Calculated properties

formula  space group  functional  remark  magnetic moment per atom [μB per atom]
CsTiS2  Ama2, orthorhombic  r²SCAN+rVV10  -  0.00
Ti2CrIr2NiGa2  P-4m2, tetragonal  r2SCAN  doubtful  0.14
Sc17RuMo3O36  P1, triclinic  r2SCAN  -  0.09
Co3NiCu6  R3m, rhombohedral  r2SCAN  the magnetic order is undecided  0.00
VCoNi2  Amm2, orthorhombic  r2SCAN  -  0.00
post-perovskite CaRhO3  -  PBEsol  -  0.00
ZrTi5Nb2  Fmm2, orthorhombic  r2SCAN  -  0.00
Cs2Li2NbTe4  C222, orthorhombic  r²SCAN+rVV10  -  0.11